crystal, method, remark, result, measured
cubic InP (110) with a cubic CdS (110) overlayer, r2SCAN+rVV10 with dielectric-dependent hybrid r2SCAN band edges, this method missed its lab check, E_c(CdS) - E_c(InP) -0.04 eV, the interface of CdS with InP: conduction band offset = 0.56 eV (InP's edge is the higher)
cubic CdSe (110) with a cubic InP (110) overlayer, r2SCAN+rVV10 with dielectric-dependent hybrid r2SCAN band edges, this method missed its lab check, E_c(InP) - E_c(CdSe) 0.32 eV, -
orthorhombic MgTe₂O₅ (001) with a rhombohedral GeTe (112̄0) overlayer, r2SCAN+rVV10 with HSE06 band edges, -, E_c(GeTe) - E_c(MgTe₂O₅) -1.99 eV, -
tetragonal CuGaTe₂ (110) with a cubic InP (110) overlayer, HSE06, this method missed its lab check, E_c(InP) - E_c(CuGaTe₂) -0.56 eV, -